First-principles data

According to optB88-vdW, ordered Mo0.5W0.5Se0.5S1.5 (Cm, no. 8) (remark: doubtful: it includes the strain energy of another functional's geometry) has an energy of mixing from MoWSe4 and MoWS4 in the P-6m2 structure of 2.073 meV/atom.